First-principles data

Q: What does r2SCAN with HSE06 band edges give for a N dopant on an O site in CaPt3O6 in Cmmm (Wyckoff site 8p, x = 0.21, y = 0.37, z = 0, growth conditions that most favour this defect) (remark: further charges may be stable)?
A: The formation energy at the VBM for charge state 0 is 2.22 eV and the formation energy at the VBM for charge state -1 is 2.82 eV.

Q: What does rVV10 give for Ga2Se2Te in R3m?
A: The DOS within ~0.2 eV of E_F is 0.343 states/eV per atom.

Task: estimate the hybrid DFT (HSE06) result for Co3Ga in I4/mmm.
Answer: theoretical band gap 0.00 eV

Q: What does r2SCAN+rVV10 give for P63/mmc V2AlC(0001) on R3m GeTe(11-20)?
A: The smallest cross-interface atomic separation is 2.40 angstrom and the dipole potential step across the interface is 0.50 eV.

Task: estimate the DFT (r2SCAN) result for Na2In2SiS6 in Cc.
Answer: static k value 7.6

Q: What does DFT-PBEsol give for Sr2ZnSb2 in Cmc21?
A: The lattice constant a is 4.629 angstrom, the unit-cell parameter b is 17.28 angstrom, the unit-cell parameter c is 7.790 angstrom, the density ρ is 5.160 g/cm^3 and the mean nearest-neighbour (NN) spacing is 2.960 angstrom.

Q: What does r2SCAN+rVV10 give for Mn2HfSe6 in C2/m (at 600 K)?
A: The lattice thermal conductivity is 3.2 W m-1 K-1, the κ_L (isotopically pure) is 3.2 W m-1 K-1, the lattice thermal conductivity of a polycrystal with 100 nm grains is 2.3 W m-1 K-1, the lattice thermal diffusivity α_L is 1.8 mm²/s, the C_V is 1.81 MJ/(m³ K) and the heat-capacity-weighted anharmonic linewidth (% of frequency) is 2.4.

Task: estimate the r2SCAN+rVV10 result for Ta2B(101)/CuSbS2(001) (remark: this method failed a lab check: work of separation).
Answer: work of interfacial separation 3.50 J/m2